Computed values

Task: estimate the r²SCAN result for KMgPCl6 (P312).
Answer: volume of the conventional unit cell 245.6 Å³ and number of formula units Z 1

Q: What does PET-OMat-S+D3(BJ) (machine-learned potential) give for In2Sb2SeTe5 (P1, #1)?
A: The cell volume is 298.0 Å³ and the number of formula units Z is 1.